Simulation summary

At the DFT (r2SCAN) level, Rb2Mg3H8 [R-3m] shows a first-step weight loss due to H2 release of 0.80 %.